In2PBi (I-42d) / PET-MAD-S 1.6+D3(BJ) (machine-learned potential) / volume of the conventional unit cell (Z = 4): 492.3 Å³
Mn3Ta4O12F2 (R-3m) / PBE+U / volume of the conventional unit cell (hexagonal axes, 63 atoms): 844.8 Å³ / volume per atom: 13.41 Å³
LiCdCl3 (P21/m) / DFT (r2SCAN) / volume of the conventional unit cell: 238.7 Å³ / number of formula units Z: 2
VPdSi (Pnma) / DFT-PBEsol / volume of the conventional unit cell (Z = 4): 163.4 Å³ / volume per atom: 13.62 Å³
Sr2Nb5O9 (P4/mmm) / DFT-PBEsol / volume of the conventional unit cell: 204.2 Å³ / number of atoms in the cell: 16 / volume per atom: 12.76 Å³
CuAu-type copper gallium telluride / DFT (r2SCAN) / volume of the conventional unit cell: 109.3 Å³ / number of formula units Z: 1
CsAuO2 (Cmcm) / hybrid DFT (HSE06) / volume of the conventional unit cell (16 atoms): 398.7 Å³
D022 NbPd3 (I4/mmm) / DFT-PBE / volume of the conventional unit cell: 124.6 Å³ / number of formula units Z: 2
TiMn2Ga (Fm-3m) / DFT (LDA) / volume of the conventional unit cell: 195.2 Å³ / number of atoms in the cell: 16
Ni5Pd (Cmmm) / DFT (r2SCAN) / volume of the conventional unit cell: 136.0 Å³ / number of formula units Z: 2
LaYGaGe (C2) / hybrid DFT (HSE06) / volume of the conventional unit cell: 203.9 Å³ / number of formula units Z: 2 / volume per atom: 25.49 Å³
B7N4Sb3 (I-4m2) / DFT-PBEsol / volume of the conventional unit cell (28 atoms): 302.1 Å³